Calculated properties

Pd<sub>3</sub>RhY<sub>4</sub> (No. 25) by r2SCAN => ΔE<sub>hull</sub> 11 meV/atom, cohesive energy 5.18 eV atom⁻¹, density of states at the Fermi energy 0.64 per eV per atom, γ<sub>bare</sub> 12.16 mJ/(mol K²), theoretical density 7.35 g cm⁻³
NbPd<sub>2</sub> (No. 71) by r2SCAN => ΔE<sub>hull</sub> 0.0 meV/atom, cohesive energy 5.31 eV atom⁻¹, density of states at the Fermi energy 0.58 per eV per atom, γ<sub>bare</sub> 4.11 mJ/(mol K²), theoretical density 10.87 g cm⁻³
tetragonal BaYPdNiO5 (P4mm), keeping the BaYCuNiO5 lattice by PBEsol+DMFT => Sommerfeld coefficient γ 15.534 mJ/(mol K²)
BaMg<sub>2</sub>P<sub>2</sub> (No. 164) by r2SCAN+rVV10 => heat capacity at 50 K and constant volume 25.5 J/(mol K), heat capacity at 100 K and constant volume 64.0 J/(mol K), heat capacity at 200 K and constant volume 102.0 J/(mol K), heat capacity at 298 K and constant volume 113.5 J/(mol K), heat capacity at 600 K and constant volume 121.5 J/(mol K), heat capacity at 1000 K and constant volume 123.5 J/(mol K)
FeVO4 (P-43m) by r2SCAN, quasi-harmonic to first order, at constant pressure, with the electrons' part, if any => heat capacity at constant pressure at 300 K (r2SCAN) 112.2 J/(mol K)
Mo<sub>3</sub>S<sub>4</sub>Se<sub>4</sub>W (No. 156) by r2SCAN+rVV10 => heat capacity at 50 K and constant volume 43 J/(mol K), heat capacity at 100 K and constant volume 130 J/(mol K), heat capacity at 200 K and constant volume 228 J/(mol K), heat capacity at 298 K and constant volume 263 J/(mol K), heat capacity at 600 K and constant volume 289 J/(mol K), heat capacity at 1000 K and constant volume 295 J/(mol K)
Ta<sub>3</sub>Te<sub>2</sub> (No. 139) by r2SCAN+rVV10 => ΔE<sub>hull</sub> 16 meV/atom, cohesive energy 6.29 eV atom⁻¹, density of states at the Fermi energy 0.45 per eV per atom, γ<sub>bare</sub> 5.35 mJ/(mol K²), theoretical density 11.86 g cm⁻³, ΔH<sub>f</sub> (incl. SOC) -0.290 eV atom⁻¹
Cu2ZnNiO4 (P4122) by harmonic phonons (r2SCAN+U, with PBEsol+U's Born charges) => r2SCAN+U top-to-bottom frequency ratio of the first phonon gap (1 if gapless) 1, zero-point energy (r2SCAN+U) 56.8 meV/atom, vibrational entropy at 298 K (r2SCAN+U) 168.8 J/(mol K), C<sub>V</sub> at 298 K (harmonic, r²SCAN+U) 163.2 J/(mol K)
BaIPb (No. 166) by r2SCAN+rVV10 => ΔE<sub>hull</sub> 75 meV/atom, cohesive energy 3.56 eV atom⁻¹, density of states at the Fermi energy 0.07 per eV per atom, γ<sub>bare</sub> 0.45 mJ/(mol K²), theoretical density 6.01 g cm⁻³, ΔH<sub>f</sub> (incl. SOC) -1.309 eV atom⁻¹
spinel Y2CdS4 (Fd-3m) by r2SCAN+rVV10 => phonon contribution to the entropy (T = 50 K) 24.5 J/(mol K), phonon contribution to the entropy (T = 100 K) 72.8 J/(mol K), phonon contribution to the entropy (T = 200 K) 159.6 J/(mol K), phonon contribution to the entropy (T = 298 K) 221.2 J/(mol K), phonon contribution to the entropy (T = 600 K) 338.1 J/(mol K), phonon contribution to the entropy (T = 1000 K) 426.3 J/(mol K)
AuNi<sub>3</sub>Sb<sub>4</sub>Sr<sub>2</sub> (No. 115) by r2SCAN => ΔE<sub>hull</sub> 72 meV/atom, cohesive energy 3.69 eV atom⁻¹, density of states at the Fermi energy 0.44 per eV per atom, γ<sub>bare</sub> 10.3 mJ/(mol K²), theoretical density 7.91 g cm⁻³, ΔH<sub>f</sub> (incl. SOC) -0.572 eV atom⁻¹
vacancy-ordered double perovskite Cs2TeBr6 (Fm-3m) by r2SCAN+rVV10 => heat capacity at 50 K and constant volume 144.0 J/(mol K), heat capacity at 100 K and constant volume 193.5 J/(mol K), heat capacity at 200 K and constant volume 215.1 J/(mol K), heat capacity at 298 K and constant volume 220.5 J/(mol K), heat capacity at 600 K and constant volume 223.2 J/(mol K), heat capacity at 1000 K and constant volume 224.1 J/(mol K)